* A-site-ordered spinel Cr4InCuSe8: DFT-r2SCAN orientation-averaged linear expansion coefficient α(300 K) 9.8 ppm/°C, mean α_L (300–1000 K) 10.3 ppm/°C, direction-averaged linear thermal expansivity at room temperature from a full quasi-harmonic calculation 10.3 ppm/°C, average Gruneisen parameter at room temperature 1.21, thermal pressure coefficient at room temperature 2.2 MPa/K, ZPE-induced relative change in equilibrium volume 0.44 % of volume